Simulation summary

r²SCAN gives the Mg-Pd-In compound Mg₃Pd₂In₂ (space group R3̄m) an In quadrupolar coupling constant CQ (absolute value) of 273 MHz and a highest ν_NQR(In) of 45.5 MHz.

PBEsol predicts that Ba₂ZnHgO₄ (barium zinc mercury oxide) (space group P2/m) (1 + 1 superlattice) has an effective mass of electrons of 0.61 m₀.

r²SCAN gives a NiSi₃ gate electrode on a-HfO₂ (remark: a learned potential made the glass) a vacuum work function of the separated metal slab of 4.77 eV and a work per unit area to separate the interface without relaxation of 1.72 J m-2.

r²SCAN predicts that the Ta-Mo-Pd compound Ta₆MoPd (space group I4/mmm) has a N(EF) with SOC of 0.50 per eV per atom.